compound & symmetry & theory & strongest infrared line [cm-1] & strongest infrared line's intensity [km/mol] & total infrared intensity [km/mol] & highest polar longitudinal frequency [cm-1] \\
\hline
eldfellite (NaFe(SO4)2) & - & r2SCAN+U and HSE06 & 994 & 3025 & 9948 & 1313 \\
CdBeSe2 & Cm & r²SCAN & 385 & 349 & 1492 & 516 \\